First-principles data

Q: What does r2SCAN meta-GGA give for Cs2OsF6 [#139]?
A: The unit cell volume is 371.7 Å³, the number of formula units Z is 2 and the volume per atom is 20.65 Å³.

Task: estimate the MACE-MPA-0 (machine-learned potential) result for Mn5Co3 [#229].
Answer: volume of the conventional unit cell (Z = 2) 188.6 Å³

Task: estimate the MACE-MPA-0+D3(BJ) (machine-learned potential) result for Ir3P3I5Cl [#157].
Answer: volume of the unit cell 301.8 Å³ and number of atoms in the cell 12

Q: What does r2SCAN meta-GGA give for Ca3Cu4Zn2 [C2/m]?
A: The volume of the unit cell is 354.1 Å³, the number of formula units Z is 2 and the volume per atom is 19.67 Å³.

Q: What does r2SCAN meta-GGA give for LaMn2Ni3 [#65]?
A: The cell volume V is 188.0 Å³ and the number of formula units Z is 2.

Task: estimate the PET-OMAD-S+D3(BJ) (machine-learned potential) result for InGa3Sb4Se4 [#8].
Answer: volume of the conventional unit cell 658.2 Å³ and number of formula units Z 2

Q: What does GGA-PBE give for B2 ScCu?
A: The unit cell volume is 34.60 Å³ and the number of atoms in the cell is 2.

Task: estimate the r2SCAN meta-GGA result for RuRh2Pd [P4/mmm].
Answer: unit cell volume 55.83 Å³ and number of formula units Z 1

Q: What does r2SCAN meta-GGA give for Hf6TiN8 [#2]?
A: The unit cell volume (Z = 1) is 179.1 Å³.

Task: estimate the MACE-MPA-0 (machine-learned potential) result for NaCl-type NaI.
Answer: volume of the unit cell 279.0 Å³, number of formula units Z 4 and volume per atom 34.88 Å³

Task: estimate the r2SCAN meta-GGA result for BaRh2Ge2 [P21/c].
Answer: volume of the unit cell (Z = 4) 436.2 Å³

Task: estimate the GGA-PBEsol result for Ti2Ag3 [C2/m].
Answer: conventional cell volume 165.4 Å³ and number of atoms in the cell 10

Task: estimate the GGA-PBEsol result for FeMoSe4 [#13].
Answer: unit cell volume (12 atoms) 213.1 Å³

Q: What does r2SCAN meta-GGA give for Be2Hg2ZnS5 [I-4m2]?
A: The unit cell volume is 391.5 Å³ and the number of formula units Z is 2.

Q: What does GGA-PBEsol give for Sn2Ge2RuP4 [#1]?
A: The volume of the conventional unit cell is 177.6 Å³ and the number of atoms in the cell is 9.

Q: What does r2SCAN meta-GGA give for MnPt [Pmma]?
A: The cell volume V is 60.13 Å³ and the number of atoms in the cell is 4.

Q: What does r2SCAN meta-GGA give for BeNa2GeS4 [#82]?
A: The cell volume V is 330.2 Å³, the number of atoms in the cell is 16 and the volume per atom is 20.64 Å³.

Task: estimate the GGA-PBE result for SrHfSb6 [#8].
Answer: unit cell volume (Z = 2) 465.3 Å³

Task: estimate the GGA-PBEsol result for Cs2NaInBr3Cl3 [#42].
Answer: volume of the unit cell (Z = 4) 1259 Å³ and volume per atom 31.48 Å³

Q: What does r2SCAN+rVV10 give for Sr2NiO3I [#129]?
A: The unit-cell volume is 247.6 Å³ and the number of atoms in the cell is 14.

Task: estimate the r2SCAN+rVV10 result for Ba8AgGa2 [C2/m].
Answer: unit cell volume (Z = 2) 944.0 Å³ and volume per atom 42.91 Å³

Q: What does GGA-PBEsol give for Li3PSe4 [#31]?
A: The volume of the unit cell is 361.6 Å³ and the number of formula units Z is 2.

Task: estimate the r2SCAN+rVV10 result for Sn2GeO6 [#14].
Answer: unit cell volume (18 atoms) 198.5 Å³ and volume per atom 11.03 Å³

Q: What does r2SCAN meta-GGA give for LuAlO3 [#167]?
A: The unit cell volume (hexagonal axes, 30 atoms) is 296.1 Å³ and the volume per atom is 9.870 Å³.

Task: estimate the r2SCAN+rVV10 result for Pb2AuBr6 [#14].
Answer: unit-cell volume (Z = 2) 538.9 Å³ and volume per atom 29.94 Å³

Task: estimate the r2SCAN meta-GGA result for ZrPd14In [P4/mmm].
Answer: unit cell volume 247.7 Å³, number of formula units Z 1 and volume per atom 15.48 Å³

Q: What does PET-OMat-S (machine-learned potential) give for Ti4FeCo3 [#229]?
A: The unit cell volume (16 atoms) is 210.2 Å³.

Q: What does r2SCAN meta-GGA give for LiMgAlSe3 [P21]?
A: The volume of the unit cell is 582.7 Å³ and the number of atoms in the cell is 24.

Task: estimate the optB88-vdW result for Si [#139].
Answer: unit cell volume (2 atoms) 31.11 Å³

Task: estimate the GGA-PBE result for Ta3W2Ni2Os [#51].
Answer: volume of the unit cell 245.0 Å³ and number of atoms in the cell 16

Task: estimate the GGA-PBEsol result for V5Pd [#12].
Answer: unit cell volume 158.0 Å³ and number of formula units Z 2

Task: estimate the r2SCAN meta-GGA result for LaNaO2 [#166].
Answer: volume of the conventional unit cell (hexagonal axes) 240.9 Å³ and number of formula units Z 3